{"compound": "orthorhombic Pd8Ge2As", "space_group": "Immm, orthorhombic", "method": "r2SCAN", "field gradient Vzz (Ge) [×10²¹ V/m²]": -2.05, "field gradient's asymmetry (Ge)": 0.73, "quadrupole coupling size (Ge) [MHz]": 9.70, "highest NQR line (Ge) [MHz]": 1.54, "field gradient Vzz (As) [×10²¹ V/m²]": 5.79, "field gradient's asymmetry (As)": 0.90}
{"compound": "Ba2LaPdO6", "space_group": "Fm-3m", "method": "r2SCAN", "field gradient Vzz (Ba) [×10²¹ V/m²]": 0.00, "field gradient Vzz (La) [×10²¹ V/m²]": 0.00, "field gradient Vzz (Pd) [×10²¹ V/m²]": 0.00, "field gradient Vzz (O) [×10²¹ V/m²]": 8.89, "field gradient's asymmetry (O)": 0.00, "quadrupole coupling size (O) [MHz]": 5.50}
{"compound": "orthorhombic K4CaSi3O9", "space_group": "Ama2, orthorhombic", "method": "r2SCAN", "field gradient Vzz (Ca) [×10²¹ V/m²]": -1.69, "field gradient's asymmetry (Ca)": 0.68, "quadrupole coupling size (Ca) [MHz]": 1.67, "highest NQR line (Ca) [MHz]": 0.340}
{"compound": "RbHgFe2Cl8", "space_group": "C2/m", "method": "r2SCAN+U+rVV10", "field gradient Vzz (Rb) [×10²¹ V/m²]": -3.16, "field gradient's asymmetry (Rb)": 0.05, "quadrupole coupling size (Rb) [MHz]": 10.2, "highest NQR line (Rb) [MHz]": 5.10, "field gradient Vzz (Fe) [×10²¹ V/m²]": 2.15, "field gradient's asymmetry (Fe)": 0.81}
{"compound": "orthorhombic CaNi2Al", "space_group": "Pmmn, orthorhombic", "method": "r2SCAN", "field gradient Vzz (Ca) [×10²¹ V/m²]": -3.80, "field gradient's asymmetry (Ca)": 0.40, "quadrupole coupling size (Ca) [MHz]": 3.75, "highest NQR line (Ca) [MHz]": 0.790, "field gradient Vzz (Ni) [×10²¹ V/m²]": 3.22, "field gradient's asymmetry (Ni)": 0.61}
{"compound": "monoclinic Fe2Co2Ni3", "space_group": "C2/m, monoclinic", "method": "r2SCAN", "field gradient Vzz (Fe) [×10²¹ V/m²]": 0.58, "field gradient's asymmetry (Fe)": 0.62, "field gradient Vzz (Co) [×10²¹ V/m²]": 2.18, "field gradient's asymmetry (Co)": 0.30, "quadrupole coupling size (Co) [MHz]": 22.1, "highest NQR line (Co) [MHz]": 4.70}
{"compound": "tetragonal CsBa2Fe2F11", "space_group": "I4/mmm, tetragonal", "method": "r2SCAN+U", "field gradient Vzz (Cs) [×10²¹ V/m²]": -7.28, "field gradient's asymmetry (Cs)": 0.00, "quadrupole coupling size (Cs) [MHz]": 0.603, "highest NQR line (Cs) [MHz]": 0.129, "field gradient Vzz (Ba) [×10²¹ V/m²]": -1.57, "field gradient's asymmetry (Ba)": 0.00}
{"compound": "monoclinic PdV2Te6", "space_group": "C2/m, monoclinic", "method": "r2SCAN+rVV10", "field gradient Vzz (Pd) [×10²¹ V/m²]": 2.85, "field gradient's asymmetry (Pd)": 0.81, "quadrupole coupling size (Pd) [MHz]": 45.4, "highest NQR line (Pd) [MHz]": 12.4, "field gradient Vzz (V) [×10²¹ V/m²]": -2.14, "field gradient's asymmetry (V)": 0.54}
{"compound": "orthorhombic Ce2IrPdGe4", "space_group": "Amm2, orthorhombic", "method": "r2SCAN", "field gradient Vzz (Pd) [×10²¹ V/m²]": -2.86, "quadrupole coupling size (Pd) [MHz]": 45.6, "highest NQR line (Pd) [MHz]": 13.7}
{"compound": "tetragonal Mg2AgZn", "space_group": "P4/mmm, tetragonal", "method": "r2SCAN", "field gradient Vzz (Mg) [×10²¹ V/m²]": -0.27, "field gradient's asymmetry (Mg)": 0.83, "quadrupole coupling size (Mg) [MHz]": 1.31, "highest NQR line (Mg) [MHz]": 0.356, "field gradient Vzz (Ag) [×10²¹ V/m²]": -0.90, "field gradient's asymmetry (Ag)": 0.00}
{"compound": "BiGa2Al(BO3)4", "space_group": "C2", "method": "r2SCAN", "field gradient Vzz (Bi) [×10²¹ V/m²]": -13.3, "field gradient's asymmetry (Bi)": 0.25, "quadrupole coupling size (Bi) [MHz]": 135, "highest NQR line (Bi) [MHz]": 22.5, "field gradient Vzz (Ga) [×10²¹ V/m²]": -1.40, "field gradient's asymmetry (Ga)": 0.66}
{"compound": "tetragonal Ta4NiRh", "space_group": "I422, tetragonal", "method": "r2SCAN", "field gradient Vzz (Ta) [×10²¹ V/m²]": 7.76, "field gradient's asymmetry (Ta)": 0.32, "quadrupole coupling size (Ta) [MHz]": 595, "highest NQR line (Ta) [MHz]": 126, "field gradient Vzz (Ni) [×10²¹ V/m²]": 1.28, "field gradient's asymmetry (Ni)": 0.00}